Computed values

* CuAgZn6 [Pmm2]: r2SCAN ⟨ε2^inter⟩ (800–2500 nm) 19
* tetragonal TiAlN2(001) [rock salt (100)]/tetragonal AlGaAs2(001) [zincblende (100)] junction: r²SCAN+rVV10 shortest nearest-neighbor distance across the interface 2.55 Å, potential step due to the interface dipole -2.63 eV
* YRhIn4Ga [P4/mmm]: r2SCAN C11 147 GPa, C12 35.5 GPa, C13 55.5 GPa, C33 134 GPa, C44 41.8 GPa, C66 32.3 GPa
* Ni2Co3O8 [P-1]: r²SCAN+U (remark: without LO-TO splitting) highest-frequency Γ mode without LO–TO splitting 709 cm⁻¹